* PbTi2O5 (space group No. 5): r²SCAN+rVV10 unit-cell volume (48 atoms) 586.0 Å³, volume per atom 12.21 Å³
* TaNb3Se2 (space group No. 99): r²SCAN+D3(BJ) unit-cell volume (6 atoms) 112.1 Å³
* CuZnRhF6 (space group No. 102): DFT (r2SCAN) unit-cell volume 216.2 Å³, number of formula units Z 2
* Hf2VTiO8 (space group No. 25): DFT-PBEsol unit-cell volume (Z = 1) 122.0 Å³, volume per atom 10.17 Å³
* GaAlN2 (space group P3m1): DFT-PBEsol unit-cell volume 43.77 Å³, number of formula units Z 1, volume per atom 10.94 Å³
* CaSn2Se3 (space group No. 139): HISS unit-cell volume 323.1 Å³, number of formula units Z 2
* TiTaGaC (space group No. 160): DFT (r2SCAN) unit-cell volume (hexagonal axes, Z = 3) 165.7 Å³
* PdAl4Si (space group No. 166): DFT (r2SCAN) unit-cell volume (hexagonal axes) 313.7 Å³, number of formula units Z 3